According to r2SCAN, BiGaWO6 (P-31c) has a single-crystal elastic constant C11 of 283 GPa, a single-crystal elastic constant C12 of 134 GPa, a single-crystal elastic constant C13 of 101 GPa, a single-crystal elastic constant C33 of 174 GPa, a single-crystal elastic constant C44 of 69.9 GPa and a single-crystal elastic constant C15 of 26.2 GPa.

According to HSE06, MgV2I6 (C2/m) has a calculated electronic band gap of 3.73 eV.

According to HSE06+SOC, p-type transport in Ba2TaO3N (Cmcm) has a Seebeck coefficient α for a doping density of 1e+18/cm³ at 600 K of 589 μV/K, a Seebeck coefficient α for a doping density of 1e+19/cm³ at 600 K of 390 μV/K, a Seebeck coefficient α for a doping density of 1e+20/cm³ at 600 K of 194 μV/K and a Seebeck coefficient α for a doping density of 1e+21/cm³ at 600 K of 41 μV/K.

According to G0W0@r2SCAN, Hf4CN3 (P4/mmm) (start: r²SCAN) has a G0W0 quasiparticle lifetime of electrons 2 eV above the Fermi level of 8.5 fs, an inelastic mean free path (IMFP) of 2 eV electrons from G₀W₀ of 8.1 nm, an inelastic lifetime τ of 2 eV holes in the G0W0 approximation of 9.7 fs, a hole IMFP at 2 eV (G0W0) of 7.4 nm and an inelastic mean free path (IMFP) of 5 eV electrons from G₀W₀ of 1.2 nm.

According to r2SCAN, ZrNiIrAl (F-43m) has a distance to the convex hull of 21 meV per atom, an atomization energy per atom of 6.08 eV/atom, a crystal density of 10.13 g/cm^3 and a formation energy E_f calculated with spin–orbit coupling (SOC) of -0.806 eV/atom.

At the r2SCAN+rVV10 level, Rb2RhSe2 (Immm) shows a magnetic moment of 0.00 μ_B/atom.

According to r2SCAN+SOC, p-type transport in Cu2BeSnTe4 (I-4) (remark: The undoped crystal's own electrons and holes change the coefficient by 10 μV/K or more up to 10¹⁸ per cm³ at 300 K, up to 10¹⁹ at 600 K and up to 10²⁰ at 900 K, and the second set's often at heavier doping and lower temperature too. Those values, of which some even have their sign reversed, hang on the gap, and on giving electrons and holes the same relaxation time. r2SCAN usually makes a gap too narrow. HSE06 gives these bands a gap of 0.57 eV) has a Seebeck coefficient α for a doping density of 1e+18/cm³ at 900 K of -24 μV/K, a Seebeck coefficient α for a doping density of 1e+19/cm³ at 900 K of 9 μV/K, a Seebeck coefficient α for a doping density of 1e+20/cm³ at 900 K of 171 μV/K and a Seebeck coefficient α for a doping density of 1e+21/cm³ at 900 K of 99 μV/K.

At the PBEsol level, MnNiSn (P63/mmc) (remark: without LO-TO splitting) shows a highest phonon wavenumber at q = 0 (without LO–TO splitting) of 248 1/cm.

At the r2SCAN+rVV10 level, the half-Heusler YbPdBi(110) surface (YbPdBi termination above YbPdBi) shows a surface energy per unit area of 1.13 J/m².

According to r2SCAN shifted to the HSE06 gap, NaCoTiSe3 (P2_1/m) has a static refractive index n(0) of 3.45, an optical dielectric constant of 11.9, a n at 589 nm of 3.19, a long-wavelength Δn of 1.013, a birefringence at a wavelength of 589 nm of 0.441 and a direct optical absorption onset E_onset at 1 μm⁻¹ of 0.97 eV.

At the r2SCAN shifted to the HSE06 gap level, TmHO (F-43m) shows a direct optical absorption onset E_onset at 10 μm⁻¹ of 5.66 eV, a coefficient of direct absorption for 589 nm light of 0.00 per μm and an ideal PCE at 0.5 μm absorber thickness (direct transitions only) of 0.0 %.

At the r2SCAN+rVV10 level, C32H18F4 (P-1) shows an average partial charge on carbon by Bader partitioning of 0.05 e, an average partial charge on hydrogen by Bader partitioning of 0.06 e and an average partial charge on fluorine by Bader partitioning of -0.68 e.

According to r2SCAN, Hf2Ni2AlSb (I-42d) has a single-crystal elastic constant C11 of 268 GPa, a single-crystal elastic constant C12 of 77.7 GPa, a single-crystal elastic constant C13 of 75.4 GPa, a single-crystal elastic constant C33 of 262 GPa, a single-crystal elastic constant C44 of 83.0 GPa and a single-crystal elastic constant C66 of 83.0 GPa.

According to r2SCAN+U+rVV10, MnSnGe2Br8 (P-1) has a distance to the convex hull of 50 meV per atom, a crystal density of 4.33 g/cm^3 and a formation energy E_f calculated with spin–orbit coupling (SOC) of -0.749 eV/atom.

According to r2SCAN, the ThFe4Co(21-32) surface (P-6m2) has a surface energy per unit area of 2.09 J/m².

According to r2SCAN, KTP-type potassium germanyl phosphate has an average partial charge on potassium by Bader partitioning of 0.88 e, an average partial charge on germanium by Bader partitioning of 2.62 e, an average partial charge on phosphorus by Bader partitioning of 3.89 e and an average partial charge on oxygen by Bader partitioning of -1.48 e.

According to HSE06, Mg on La's site in La3BeAlS7 (P63) has a (+/-) CTL above the VBM of 0.74 eV and a (+/-) CTL below the CBM of 2.26 eV.

According to r2SCAN with HSE06 band edges, Mg_Na in Rb2NaHoF6 (I4/m) (in the growth that favours it most) (remark: further charges may be stable) has a midgap formation energy of -2.64 eV.

According to LDA, RbIF (I4/mmm) has a V/N of 27.5 A^3/atom.

At the r2SCAN level, the Zr3IrS(001) surface (Cmcm) (Zr termination above ZrIr) shows an electron work function of 3.15 eV.

According to r2SCAN, SmCuPb (P6_3mc) has a bulk resistivity times mean free path along the axis where the product is largest of 144 ×10⁻¹⁶ Ω m².

At the HSE06 level, RbKV2Br8 (R-3) shows a size of the largest magnetic moment inside any vanadium atomic sphere of 1.75 μB.

According to r2SCAN, Y2CoAl8 (P4/mmm) has an average interband ε₂ between 800 and 2500 nm of 25.

At the r2SCAN+rVV10 with HSE06 band edges level, Li_Ca in SrCa2Te3 (Immm) (in the growth that favours it most) (remark: further charges may be stable) shows a midgap formation energy of 0.07 eV.